Computed values

Q: What does r2SCAN with spin–orbit coupling give for GaVF₄ (C2/c)?
A: The orbital moments (spins along b, V) is -0.031 μB.

Task: estimate the r2SCAN+rVV10 with HSE06 band edges result for cubic Cu(110) deposited on cubic ZrCoBi(110) (remark: this method failed a lab check: a barrier's change between two metals on one substrate).
Answer: electron barrier 0.579 eV and hole barrier 0.717 eV

Q: What does r2SCAN+U give for CuNi₂PtO₅ (P2/m)?
A: The formation energy is -0.95 eV per atom.

Task: estimate the r2SCAN+rVV10 result for orthorhombic IrGe(011) on orthorhombic BaSiO₃(001) (remark: this method failed a lab check: work of separation).
Answer: work of separation 1.04 J/m²